Computed values

## amorphous Ta48Hf40Si12 oxide
r2SCAN+rVV10 results
remark: a learned potential made the glass
vibrational entropy at 300 K: 2.37 k_B per atom
zero-point energy: 74.2 meV/atom

## V3Al2GaO12 (C2, #5)
a learned potential, quasi-harmonic to first order, at constant pressure, on a structure that the potential relaxed and DFT didn't results
heat capacity at constant pressure at 300 K by a learned potential: 310 J/(mol K)

## ScCoSr2PO3 (P4/nmm, #129)
r2SCAN meta-GGA results
energy above hull: 0.0 meV/atom
cohesive energy: 5.64 eV/atom
states at Fermi level: 0.11 per eV per atom
unenhanced Sommerfeld coefficient: 2.08 mJ/(mol K²)
density: 4.83 g/cm³

## Co3Nb2Si (P63/mmc, #194)
r2SCAN meta-GGA results
energy above hull: 32 meV/atom
cohesive energy: 5.64 eV/atom
states at Fermi level: 0.97 per eV per atom
unenhanced Sommerfeld coefficient: 13.74 mJ/(mol K²)
density: 8.58 g/cm³

## Hf3Te4S2 (P3m1, #156)
r2SCAN+rVV10 results
energy above hull: 23 meV/atom
cohesive energy: 5.26 eV/atom
states at Fermi level: 0.11 per eV per atom
unenhanced Sommerfeld coefficient: 2.43 mJ/(mol K²)
density: 7.34 g/cm³
formation energy with spin-orbit coupling: -1.229 eV/atom

## MnPd6As (P4/mmm)
r2SCAN meta-GGA results
energy above hull: 105 meV/atom
cohesive energy: 4.13 eV/atom
states at Fermi level: 0.59 per eV per atom
unenhanced Sommerfeld coefficient: 11.04 mJ/(mol K²)
density: 10.66 g/cm³

## NiCa2SrBa (P4/mmm, #123)
r2SCAN meta-GGA results
energy above hull: 78 meV/atom
cohesive energy: 2.51 eV/atom
states at Fermi level: 0.65 per eV per atom
unenhanced Sommerfeld coefficient: 7.70 mJ/(mol K²)
density: 3.03 g/cm³

## Y3Pd2Ga9 (Immm)
r2SCAN meta-GGA results
energy above hull: 0.0 meV/atom
cohesive energy: 4.01 eV/atom
states at Fermi level: 0.19 per eV per atom
unenhanced Sommerfeld coefficient: 6.4 mJ/(mol K²)
density: 7.31 g/cm³

## FeRu2Co5Ni2 (Cm)
PBEsol+DMFT results
electronic heat capacity coefficient γ: 98.40 mJ/(mol K²)

## Mg12Ca (I4/mmm, #139)
r2SCAN meta-GGA results
energy above hull: 14 meV/atom
cohesive energy: 1.76 eV/atom
states at Fermi level: 0.33 per eV per atom
unenhanced Sommerfeld coefficient: 10.0 mJ/(mol K²)
density: 1.74 g/cm³

## La3InS6 (P21212)
r2SCAN meta-GGA results
vibrational entropy (50 K): 36 J/(mol K)
vibrational entropy (100 K): 112 J/(mol K)
vibrational entropy (200 K): 242 J/(mol K)
vibrational entropy (298 K): 332 J/(mol K)
vibrational entropy (600 K): 500 J/(mol K)
vibrational entropy (1000 K): 626 J/(mol K)

## AuPt2RhMg4 (R-3m, #166)
r2SCAN meta-GGA results
energy above hull: 32 meV/atom
cohesive energy: 4.10 eV/atom
states at Fermi level: 0.46 per eV per atom
unenhanced Sommerfeld coefficient: 8.64 mJ/(mol K²)
density: 10.44 g/cm³
formation energy with spin-orbit coupling: -0.702 eV/atom

## TaHfSe (P4/nmm, #129)
r2SCAN+rVV10 results
energy above hull: 44 meV/atom
cohesive energy: 6.78 eV/atom
states at Fermi level: 0.62 per eV per atom
unenhanced Sommerfeld coefficient: 4.38 mJ/(mol K²)
density: 12.21 g/cm³
formation energy with spin-orbit coupling: -0.874 eV/atom

## ZnCa2As2 (Cmc21, #36)
r2SCAN meta-GGA results
isochoric heat capacity (50 K): 37.0 J/(mol K)
isochoric heat capacity (100 K): 83.0 J/(mol K)
isochoric heat capacity (200 K): 111.5 J/(mol K)
isochoric heat capacity (298 K): 118.5 J/(mol K)
isochoric heat capacity (600 K): 123.0 J/(mol K)
isochoric heat capacity (1000 K): 124.0 J/(mol K)

## CrCoNiO4 (P4122, #91)
r2SCAN+U results
isochoric heat capacity (50 K): 10.5 J/(mol K)
isochoric heat capacity (100 K): 42.0 J/(mol K)
isochoric heat capacity (200 K): 100.1 J/(mol K)
isochoric heat capacity (298 K): 131.6 J/(mol K)
isochoric heat capacity (600 K): 161.7 J/(mol K)
isochoric heat capacity (1000 K): 169.4 J/(mol K)

## CuSbF7 (Imma, #74)
r2SCAN meta-GGA results
vibrational entropy (50 K): 35.1 J/(mol K)
vibrational entropy (100 K): 85.5 J/(mol K)
vibrational entropy (200 K): 173.7 J/(mol K)
vibrational entropy (298 K): 241.2 J/(mol K)
vibrational entropy (600 K): 381.6 J/(mol K)
vibrational entropy (1000 K): 491.4 J/(mol K)

## orthorhombic BeSiN2
a learned potential, quasi-harmonic to first order, at constant pressure, without any electrons' part, on a structure that the potential relaxed and DFT didn't results
heat capacity at constant pressure at 300 K by a learned potential: 50.4 J/(mol K)

## NiMnAs4 (P2/m, #10)
r2SCAN meta-GGA results
energy above hull: 27 meV/atom
cohesive energy: 3.49 eV/atom
states at Fermi level: 0.37 per eV per atom
unenhanced Sommerfeld coefficient: 5.28 mJ/(mol K²)
density: 6.65 g/cm³

## NaInSn (P63mc)
r2SCAN meta-GGA results
energy above hull: 0.0 meV/atom
cohesive energy: 2.53 eV/atom
states at Fermi level: 0.07 per eV per atom
unenhanced Sommerfeld coefficient: 0.51 mJ/(mol K²)
density: 5.29 g/cm³
formation energy with spin-orbit coupling: -0.291 eV/atom

## Pd2Sn with Ni on 2 of 16 Pd sites and Al on 4 of 8 Sn sites
r2SCAN meta-GGA results
volume change on forming from the elements: -9.61 %
heat of formation: -0.642 eV/atom
energy above competing phases: 0.027 eV/atom

## Co3Zr2 (Fdd2, #43)
r2SCAN meta-GGA results
energy above hull: 120 meV/atom
cohesive energy: 5.27 eV/atom
states at Fermi level: 0.87 per eV per atom
unenhanced Sommerfeld coefficient: 10.30 mJ/(mol K²)
density: 7.82 g/cm³

## SrPdGaSi2 (I-4m2)
r2SCAN meta-GGA results
energy above hull: 7 meV/atom
cohesive energy: 4.19 eV/atom
states at Fermi level: 0.23 per eV per atom
unenhanced Sommerfeld coefficient: 2.75 mJ/(mol K²)
density: 5.68 g/cm³

## Ta6Al2O11 (P-3m1, #164)
first-order quasi-harmonic phonons in HSE06 (with r2SCAN's k-mesh correction) results
mean linear thermal expansion at 300 K by HSE06: 3.9 10⁻⁶/K
mean linear thermal expansion from 300 to 1000 K by HSE06: 5.0 10⁻⁶/K
mean Grüneisen parameter at 300 K by HSE06: 0.96
thermal pressure coefficient at 300 K by HSE06: 2.54 MPa/K
Reuss bulk modulus at 300 K by HSE06: 217.5 GPa
heat capacity at constant pressure at 300 K by HSE06: 353 J/(mol K)

## PtPdLa2Ge4 (Amm2, #38)
r2SCAN meta-GGA results
energy above hull: 1 meV/atom
cohesive energy: 5.09 eV/atom
states at Fermi level: 0.33 per eV per atom
unenhanced Sommerfeld coefficient: 6.16 mJ/(mol K²)
density: 8.52 g/cm³
formation energy with spin-orbit coupling: -0.943 eV/atom